Computed values

## monoclinic SnSr₂Se₄ [#11]
r²SCAN+rVV10 shifted to the HSE06 gap results
theoretical onset–gap separation (E_onset − E_gap): 0.06 eV
direct absorption edge (α = 10 μm⁻¹): 3.02 eV
absorption coefficient at 589 nm from direct transitions: 0.00 per μm
ideal PCE at 0.5 μm absorber thickness (direct transitions only): 16.4 %

## tetragonal SnMg₄Si [#123]
r²SCAN shifted to the HSE06 gap results
theoretical onset–gap separation (E_onset − E_gap): 1.60 eV
direct absorption edge (α = 10 μm⁻¹): 2.40 eV
absorption coefficient at 589 nm from direct transitions: 3.0 per μm
ideal PCE at 0.5 μm absorber thickness (direct transitions only): 1.2 %

## monoclinic YBa₃Sb₃ [#15]
r²SCAN+rVV10 shifted to the HSE06 gap results
theoretical onset–gap separation (E_onset − E_gap): 0.28 eV
direct absorption edge (α = 10 μm⁻¹): 1.62 eV
absorption coefficient at 589 nm from direct transitions: 29 per μm
ideal PCE at 0.5 μm absorber thickness (direct transitions only): 19.9 %

## tetragonal TaKCs₂Te₄ [#121]
r²SCAN+rVV10 shifted to the HSE06 gap results
theoretical onset–gap separation (E_onset − E_gap): 0.02 eV
direct absorption edge (α = 10 μm⁻¹): 2.54 eV
absorption coefficient at 589 nm from direct transitions: 1.3 per μm
ideal PCE at 0.5 μm absorber thickness (direct transitions only): 20.4 %

## tetragonal NpCe₄S₁₀ [#87]
r²SCAN shifted to the HSE06 gap results
theoretical onset–gap separation (E_onset − E_gap): 0.09 eV
direct absorption edge (α = 10 μm⁻¹): 1.97 eV
absorption coefficient at 589 nm from direct transitions: 30 per μm
ideal PCE at 0.5 μm absorber thickness (direct transitions only): 25.4 %

## orthorhombic PdNa₂Se₂ [#36]
r²SCAN shifted to the HSE06 gap results
theoretical onset–gap separation (E_onset − E_gap): 0.56 eV
direct absorption edge (α = 10 μm⁻¹): 2.29 eV
absorption coefficient at 589 nm from direct transitions: 0.70 per μm
ideal PCE at 0.5 μm absorber thickness (direct transitions only): 13.8 %

## monoclinic Pt₂Ag₃LiO₆ [#12]
r²SCAN shifted to the HSE06 gap results
theoretical onset–gap separation (E_onset − E_gap): 0.46 eV
direct absorption edge (α = 10 μm⁻¹): 3.15 eV
absorption coefficient at 589 nm from direct transitions: 0.00 per μm
ideal PCE at 0.5 μm absorber thickness (direct transitions only): 6.5 %

## In2S3 [Pbam]
r²SCAN+rVV10 shifted to the HSE06 gap results
theoretical onset–gap separation (E_onset − E_gap): 0.17 eV
direct absorption edge (α = 10 μm⁻¹): 3.44 eV
absorption coefficient at 589 nm from direct transitions: 0.00 per μm
ideal PCE at 0.5 μm absorber thickness (direct transitions only): 15.7 %

## trigonal RuLiKBr₆ [#149]
r²SCAN+rVV10 shifted to the HSE06 gap results
theoretical onset–gap separation (E_onset − E_gap): 0.01 eV
direct absorption edge (α = 10 μm⁻¹): 2.49 eV
absorption coefficient at 589 nm from direct transitions: 0.78 per μm
ideal PCE at 0.5 μm absorber thickness (direct transitions only): 25.9 %

## tetragonal PbTl₂SiTe₄ [#121]
r²SCAN shifted to the HSE06 gap + spin-orbit coupling results
theoretical onset–gap separation (E_onset − E_gap): 0.31 eV
direct absorption edge (α = 10 μm⁻¹): 1.64 eV
absorption coefficient at 589 nm from direct transitions: 31 per μm
ideal PCE at 0.5 μm absorber thickness (direct transitions only): 14.7 %

## tetragonal HgTl₂GeTe₄ [#121]
r²SCAN shifted to the HSE06 gap + spin-orbit coupling results
theoretical onset–gap separation (E_onset − E_gap): 0.40 eV
direct absorption edge (α = 10 μm⁻¹): 1.29 eV
absorption coefficient at 589 nm from direct transitions: 25 per μm
ideal PCE at 0.5 μm absorber thickness (direct transitions only): 5.7 %

## rhombohedral ScKSeS [#160]
r²SCAN shifted to the HSE06 gap results
theoretical onset–gap separation (E_onset − E_gap): 0.83 eV
direct absorption edge (α = 10 μm⁻¹): 3.37 eV
absorption coefficient at 589 nm from direct transitions: 0.00 per μm
ideal PCE at 0.5 μm absorber thickness (direct transitions only): 1.7 %

## orthorhombic ScAgBaS₃ [#62]
r²SCAN shifted to the HSE06 gap results
theoretical onset–gap separation (E_onset − E_gap): 0.70 eV
direct absorption edge (α = 10 μm⁻¹): 3.20 eV
absorption coefficient at 589 nm from direct transitions: 0.34 per μm
ideal PCE at 0.5 μm absorber thickness (direct transitions only): 11.6 %

## trigonal IrKCsF₆ [#149]
r²SCAN shifted to the HSE06 gap results
theoretical onset–gap separation (E_onset − E_gap): 3.10 eV
direct absorption edge (α = 10 μm⁻¹): 5.91 eV
absorption coefficient at 589 nm from direct transitions: 0.00 per μm
ideal PCE at 0.5 μm absorber thickness (direct transitions only): 1.4 %

## monoclinic In₂LiNaI₄ [#10]
r²SCAN+rVV10 shifted to the HSE06 gap results
theoretical onset–gap separation (E_onset − E_gap): 0.88 eV
direct absorption edge (α = 10 μm⁻¹): 3.51 eV
absorption coefficient at 589 nm from direct transitions: 0.00 per μm
ideal PCE at 0.5 μm absorber thickness (direct transitions only): 3.5 %

## Li3PaSe4 [P2/c]
r²SCAN shifted to the HSE06 gap results
theoretical onset–gap separation (E_onset − E_gap): 0.05 eV
direct absorption edge (α = 10 μm⁻¹): 2.51 eV
absorption coefficient at 589 nm from direct transitions: 0.00 per μm
ideal PCE at 0.5 μm absorber thickness (direct transitions only): 15.6 %